First-principles data

[r2SCAN meta-GGA] FeOsAl4 (Pmc21): theoretical density = 7.205 g cm⁻³, mean nearest-neighbor separation = 2.530 Å, length of lattice vector a = 4.089 Å, b-axis lattice constant = 7.923 Å, cell length c = 5.036 Å, mean interatomic distance between iron and its 10 nearest neighbouring atoms = 2.597 Å
[r2SCAN meta-GGA] MnP-type NiSi (Pnma), at 600 K: 50% thermal conductivity accumulation frequency = 98 1/cm, 90% thermal conductivity accumulation frequency = 192 1/cm